PaRu$_{3}$H (Pm-3m) / r2SCAN / N(E$_{F}$) with SOC: 0.67 per eV per atom
RhPd$_{4}$In$_{5}$ (P4/mmm) / r2SCAN / density of states at the Fermi level: 0.39 per eV per atom
P21/c TaON(100) on P-1 HfZrO4(001) [baddeleyite (001)] / r²SCAN+rVV10 with HSE06 band edges / valence-band offset (TaON minus HfZrO$_{4}$): 1.33 eV / conduction-band offset (TaON minus HfZrO$_{4}$): -0.959 eV
MgSc$_{4}$PdCu$_{2}$ (11-20) (R-3m), 9.3 Å slab / LDA / mean density of states in a window of roughly ±0.2 eV centred on E$_{F}$: 0.951 states/eV per atom
KLi$_{3}$PbO$_{4}$ (P-1) / r²SCAN shifted to the HSE06 gap / static refractive index n(0): 1.90 / electronic dielectric constant: 3.60 / optical constant n at 589 nm: 1.97 / optical birefringence (λ → ∞): 0.088 / double refraction for 589 nm light: 0.098 / Abbe's number: 14
SrF$_{2}$ (110)/rhombohedral BaTiO$_{3}$ (11-20) heterostructure / r²SCAN+rVV10 with HSE06 band edges / valence-band offset (SrF$_{2}$ minus BaTiO$_{3}$): -3.01 eV / conduction-band offset (SrF$_{2}$ minus BaTiO$_{3}$): 2.39 eV
C₁₃H₉CoNO₅ (Imma) / r²SCAN+rVV10 / ∂E$_{g}$/∂p: 1.9 meV/GPa / calculated slope of E$_{g}$ versus the natural logarithm of volume: -0.05 eV / calculated logarithmic volume derivative of the minimum direct bandgap: -0.04 eV / volume dependence of the magnetic moment, ∂ln m/∂ln V: -0.08 / bulk modulus B: 25.3 GPa
Sr$_{3}$EuCl$_{8}$ (I4/mmm) / r²SCAN+rVV10 / energy above hull (E$_{hull}$): 13 meV per atom / atomisation energy per atom: 4.46 eV/atom / density ρ: 3.47 g cm⁻³
Cs$_{4}$Na$_{2}$SbP (P-6m2) / PBEsol / K$_{0}$: 13 GPa
Cm$_{2}$Cl$_{3}$ (C2/m) / r²SCAN+rVV10 / energy above hull (E$_{hull}$): 40 meV per atom / atomisation energy per atom: 4.51 eV/atom / density ρ: 7.37 g cm⁻³ / total moment μ$_{tot}$: 0.00 μB per formula unit / formation energy E$_{f}$ calculated with spin–orbit coupling (SOC): -2.035 eV/atom
CeRh$_{3}$B (100) (Pm-3m), terminated by Rh$_{2}$B over CeRh / r2SCAN / vacuum work function: 5.31 eV
Rb$_{2}$K$_{2}$CdAs$_{2}$ (R-3m) / r²SCAN+rVV10 shifted to the HSE06 gap / calculated E$_{onset}$ − E$_{g}$: 0.70 eV / lowest photon energy with direct absorption coefficient α$_{dir}$ ≥ 10 μm⁻¹: 2.52 eV / optical absorption coefficient for vertical transitions at a wavelength of 589 nm: 3.4 per μm / ideal solar conversion efficiency of a 0.5 micron thick PV cell without phonon-assisted absorption: 15.9 %